Simulation summary

Compound  Space group  Method  Remark  Result
BaCuSi  P213  r2SCAN meta-GGA  -  total magnetic moment 0.00 μB per formula unit
Nb3WO5  Amm2  r2SCAN meta-GGA  -  magnetic moment per formula unit 0.00 μB
AcAg  Pm-3m  r2SCAN meta-GGA  -  magnetic moment 0.00 μB/formula unit
Mn2SnTiO6  R3  DFT (PBE)  -  net moment 0.00 μB/formula unit
RuCo2Ag  P3m1  optB86b-vdW  another spin order may be lower  net magnetic moment 2.93 μB/formula unit
Sr2RhO5  P212121  r2SCAN meta-GGA  -  net magnetic moment per formula unit 0.00 μB
LiAl(TeO3)2  P21  r2SCAN meta-GGA  -  magnetic moment 0.00 μB/formula unit
Mn2RhSi  F-43m  r2SCAN meta-GGA  -  magnetic moment per formula unit 0.00 μB
AgAu2Sc2InO6  C2/m  r2SCAN meta-GGA  -  net moment 0.00 μB/formula unit
Mg2CdTeSe2  Cc  r²SCAN+rVV10  -  magnetic moment 0.00 μB/formula unit
Ag32Sn7ReSe32  Cm  r²SCAN+rVV10  the magnetic order is undecided  total magnetic moment per formula unit 1.30 μB
BaSr(CO3)2  R3m  r²SCAN+rVV10  -  magnetic moment 0.00 μB per formula unit